Computed values

(110)-oriented L21 NbCo2Ga surface, thickness t = 8.3 Å
functional: HSE06 hybrid DFT
remark: doubtful: it includes the strain energy of another functional's geometry
surface energy: 2.55 J/m²

(111)-oriented zinc rhodium oxide surface [Fd-3m]
functional: r2SCAN meta-GGA
surface energy: 1.75 J/m²

(11-28)-oriented Ba2 Bi1 Li1 Te1 surface [P63/mmc]
functional: r2SCAN+rVV10
surface energy: 0.61 J/m²

GaAl2Sb3 [Cc], (010) surface, 19.5 Å film
functional: DFT-LDA
remark: doubtful: it includes the strain energy of another functional's geometry
surface energy: 0.68 J/m²

(10-11)-oriented Ga3 Ge1 Ni4 surface [R3], nonmagnetic calculation
functional: r2SCAN meta-GGA
surface energy: 1.41 J/m²

(100)-oriented Mo1 Ta3 surface [P21/m], thickness t = 10.6 Å
functional: EAM (force field)
surface energy: 2.36 J/m²

(20-1)-oriented N6 O14 Pd1 surface [P21/c]
functional: r2SCAN+rVV10
surface energy: 0.17 J/m²

(001)-oriented Cu1 In2 P1 Se2 surface [I-4m2]
functional: r2SCAN meta-GGA
surface energy: 0.25 J/m²

(001)-oriented orthorhombic perovskite HoGaO3 surface
functional: r2SCAN meta-GGA
surface energy: 1.60 J/m²

(101)-oriented As3 Ga5 S3 surface [Cm]
functional: r2SCAN+rVV10
surface energy: 0.76 J/m²

(10-17)-oriented Cu4 Ga2 Zn3 surface [R-3m]
functional: r2SCAN meta-GGA
surface energy: 1.14 J/m²

(10-1)-oriented Ga4 Tm1 Zr1 surface [C2/m]
functional: r2SCAN meta-GGA
surface energy: 1.40 J/m²

HgBeTe2 [I-42d], (102) surface
functional: r2SCAN+rVV10
surface energy: 0.39 J/m²

(10-10)-oriented Cu5 Rh1 surface [R32], thickness t = 3.8 Å
functional: r2SCAN+SOC
remark: doubtful: it includes the strain energy of another functional's geometry
surface energy: 1.96 J/m²

Au5Ag [P-62m], (10-10) surface, 17.2 Å film
functional: SevenNet-0 (machine-learned potential)
surface energy: 0.85 J/m²

aragonite CaCO3 [Pnma], (112) surface
functional: r2SCAN meta-GGA
surface energy: 0.60 J/m²
experiment: CaCO3 (R-3c): surface energy = 0.23 J/m² (single crystal, 298 K)

AgZn2GaTe4 [I-42m], (110) surface
functional: r2SCAN meta-GGA
surface energy: 0.30 J/m²

(110)-oriented C2 Cu1 F12 Fe2 Ge1 O4 surface [P-1]
functional: r2SCAN+rVV10
surface energy: 0.45 J/m²

InGaPSb [P3m1], (11-20) surface, 4.2 Å film
functional: PET-MAD-S 1.6 (machine-learned potential)
surface energy: 0.30 J/m²

FeCoPt [Imm2], (100) surface, 3.9 Å film
functional: r2SCAN meta-GGA
remark: doubtful: it includes the strain energy of another functional's geometry
surface energy: 2.14 J/m²

(0001)-oriented Ga2 Sb2 Sr1 surface [R-3m], top layer Ga, then Sb
functional: r2SCAN+rVV10
surface energy: 0.87 J/m²

Tl2SrTiS4 [P21212], (010) surface
functional: r2SCAN+rVV10
surface energy: 0.38 J/m²

(110)-oriented C1 Si4 surface [I41/amd], thickness t = 9.9 Å
functional: r2SCAN meta-GGA
surface energy: 1.28 J/m²

(010)-oriented Cu2 Pd1 Te6 surface [P21/c]
functional: r2SCAN+rVV10
surface energy: 0.39 J/m²

(010)-oriented F1 O7 Sb3 surface [Cmmm], top layer Sb, then O
functional: r2SCAN meta-GGA
surface energy: 1.14 J/m²

(01-13)-oriented Al1 C2 N1 Si2 surface [P3m1]
functional: r2SCAN meta-GGA
remark: may be polar
surface energy: 3.12 J/m²

(010)-oriented Mg1 Se4 Te1 Zn4 surface [Imm2], thickness t = 6.1 Å
functional: DFT (PBEsol)
surface energy: 0.43 J/m²

(150)-oriented Al3 La2 Pt4 surface [Cmce]
functional: r2SCAN meta-GGA
surface energy: 1.22 J/m²

NiZnAl4 [I41/amd], (110) surface, no spin
functional: r2SCAN meta-GGA
surface energy: 1.43 J/m²

(001)-oriented Ge3 Ti4 V1 surface [I4/mcm]
functional: r2SCAN meta-GGA
surface energy: 1.84 J/m²

Ti3NbAl2 [P-3m1], (0001) surface
functional: r2SCAN meta-GGA
surface energy: 2.03 J/m²

(011)-oriented Ag1 Al7 Bi1 Cu15 Ga8 Te32 surface [P1]
functional: r2SCAN meta-GGA
surface energy: 0.37 J/m²